{"compound": "RbLiZnS₂", "space_group": "C2/c, no. 15", "system": "+1.5% equibiaxial strain in (100)", "method": "PBEsol", "energy difference ΔE with respect to the unstrained lattice [meV per atom]": 1.803, "mean biaxial stress (tension positive) [GPa]": 0.873}
{"compound": "Sr3Ca3SnS8", "space_group": "R-3m", "system": "+3% uniaxial strain along [11-20], other dimensions held", "method": "r²SCAN+D3(BJ)-ATM", "energy difference ΔE with respect to the unstrained lattice [meV per atom]": 6.389, "longitudinal stress in uniaxial tension (+) or compression (−) [GPa]": 2.554}
{"compound": "LaGa₆Al", "space_group": "P4/mmm, no. 123", "system": "+3% strain applied along the [110] axis", "method": "PET-OMat-S (machine-learned potential)", "energy difference ΔE with respect to the unstrained lattice [meV per atom]": 1.456, "longitudinal stress in uniaxial tension (+) or compression (−) [GPa]": 0.738}
{"compound": "CoPdNi", "space_group": "Imm2", "system": "-1.6% biaxial strain in the (001) plane", "method": "MACE-MPA-0 (machine-learned potential)", "energy difference ΔE with respect to the unstrained lattice [meV per atom]": 6.103, "mean biaxial stress (tension positive) [GPa]": -4.816}
{"compound": "Ag₂PbBr₄", "space_group": "C2/m, no. 12", "system": "+0.75% equibiaxial strain in (010)", "method": "GFN1-xTB (tight binding)", "remark": "doubtful: it relaxed to a cell whose proportions differ from the given one's by over 8%", "energy difference ΔE with respect to the unstrained lattice [meV per atom]": 0.368, "mean biaxial stress (tension positive) [GPa]": 0.261}
{"compound": "HfPt2S2Se4", "space_group": "P3m1", "system": "-1.6% biaxial strain in the (0001) plane", "method": "rev-vdW-DF2", "energy difference ΔE with respect to the unstrained lattice [meV per atom]": 5.489, "mean biaxial stress (tension positive) [GPa]": -2.553}
{"compound": "Sn₄Se₅", "space_group": "I4/m, no. 87", "system": "[100]–[001] shear strain: +4.5%", "method": "MACE-MPA-0 (machine-learned potential)", "energy difference ΔE with respect to the unstrained lattice [meV per atom]": 1.927, "shearing stress (τ) [GPa]": 0.495}
{"compound": "YAl₂", "space_group": "P6/mmm, no. 191", "system": "-2% equibiaxial strain in (0001)", "method": "r2SCAN", "remark": "doubtful", "energy difference ΔE with respect to the unstrained lattice [meV per atom]": 9.443}
{"compound": "ordered In₀.₅Ga₀.₅S₀.₂₅Se₀.₇₅", "space_group": "Pm, no. 6", "system": "-3% biaxial strain parallel to (001), zero out-of-plane strain", "method": "r²SCAN+D4", "energy difference ΔE with respect to the unstrained lattice [meV per atom]": 17.14, "mean biaxial stress (tension positive) [GPa]": -3.700}
{"compound": "Cu₄Ag₂Al₉", "space_group": "C2/m, no. 12", "system": "+0.75% strain applied along the [010] axis", "method": "EAM (force field)", "energy difference ΔE with respect to the unstrained lattice [meV per atom]": 0.283, "longitudinal stress in uniaxial tension (+) or compression (−) [GPa]": 0.765}
{"compound": "1T-HfSe2", "space_group": "P-3m1", "system": "+0.75% biaxial strain in the (0001) plane", "method": "LDA", "energy difference ΔE with respect to the unstrained lattice [meV per atom]": 0.784, "mean biaxial stress (tension positive) [GPa]": 1.072}
{"compound": "LuSb₂O₄Cl", "space_group": "P4/mmm, no. 123", "system": "+2.4% equibiaxial strain in (100)", "method": "MS0", "energy difference ΔE with respect to the unstrained lattice [meV per atom]": 4.858, "mean biaxial stress (tension positive) [GPa]": 2.360}
{"compound": "Cu₂ZnGeS₂Te₂", "space_group": "C2, no. 5", "system": "+2.4% equibiaxial strain in (001)", "method": "PBEsol+D3(BJ)", "energy difference ΔE with respect to the unstrained lattice [meV per atom]": 7.994, "mean biaxial stress (tension positive) [GPa]": 2.358}
{"compound": "CrFe₂Ni₅", "space_group": "I4/mmm, no. 139", "system": "-2% equibiaxial strain in (001)", "method": "MEAM (force field)", "energy difference ΔE with respect to the unstrained lattice [meV per atom]": 7.497, "mean biaxial stress (tension positive) [GPa]": -5.388}
{"compound": "In₂TiF₆", "space_group": "P3̄m1, no. 164", "system": "+2.4% strain along the [11̄00] axis, no transverse cell relaxation", "method": "PET-MAD-S 1.6 (machine-learned potential)", "energy difference ΔE with respect to the unstrained lattice [meV per atom]": 1.517, "longitudinal stress in uniaxial tension (+) or compression (−) [GPa]": 1.125}
{"compound": "ordered Si₀.₅Ge₀.₂₅Sn₀.₂₅", "space_group": "P2/m, no. 10", "system": "+1.5% equibiaxial strain in (010)", "method": "PET-OMat-S (machine-learned potential)", "energy difference ΔE with respect to the unstrained lattice [meV per atom]": 4.464, "mean biaxial stress (tension positive) [GPa]": 1.873}
{"compound": "HfTaNbC3", "space_group": "P3m1", "system": "+2.4% biaxial strain in the (11-20) plane, other dimensions held", "method": "PET-MAD-S 1.6 (machine-learned potential)", "energy difference ΔE with respect to the unstrained lattice [meV per atom]": 23.61, "mean biaxial stress (tension positive) [GPa]": 13.10}
{"compound": "Mg₄IrPtAl₂", "space_group": "P6̄m2, no. 187", "system": "+2% biaxial strain parallel to (0001), zero out-of-plane strain", "method": "r2SCAN", "remark": "doubtful", "energy difference ΔE with respect to the unstrained lattice [meV per atom]": 12.20}
{"compound": "Y₂CN₂O₂", "space_group": "P3̄m1, no. 164", "system": "[112̄0]–[11̄00] shear strain: +4.5%", "method": "SCAN+rVV10", "energy difference ΔE with respect to the unstrained lattice [meV per atom]": 4.632, "shearing stress (τ) [GPa]": 2.223}
{"compound": "layered perovskite Sr₂VO₄", "system": "-1.5% equibiaxial strain in (001)", "method": "CHGNet 0.3.0 (machine-learned potential)", "energy difference ΔE with respect to the unstrained lattice [meV per atom]": 2.938, "mean biaxial stress (tension positive) [GPa]": -2.592}
{"compound": "YScAl₂N₄", "space_group": "C2/m, no. 12", "system": "+3% equibiaxial strain in (001)", "method": "PET-OMat-S+D3(BJ) (machine-learned potential)", "energy difference ΔE with respect to the unstrained lattice [meV per atom]": 17.20, "mean biaxial stress (tension positive) [GPa]": 8.514}
{"compound": "ordered Mg₀.₆Zn₀.₄Se₀.₄Te₀.₆", "space_group": "R3m, no. 160", "system": "+2% equibiaxial strain in (101̄0)", "method": "r2SCAN", "energy difference ΔE with respect to the unstrained lattice [meV per atom]": 5.548, "mean biaxial stress (tension positive) [GPa]": 1.520}
{"compound": "Ti₃Nb", "space_group": "Pmmn, no. 59", "system": "[100]–[010] shear strain: +2.25%", "method": "PET-OMat-S (machine-learned potential)", "energy difference ΔE with respect to the unstrained lattice [meV per atom]": 0.617, "shearing stress (τ) [GPa]": 0.477}
{"compound": "FeB-type TiSi", "space_group": "Pnma", "system": "-0.5% biaxial strain in the (001) plane", "method": "MACE-MPA-0 (machine-learned potential)", "energy difference ΔE with respect to the unstrained lattice [meV per atom]": 0.707, "mean biaxial stress (tension positive) [GPa]": -1.550}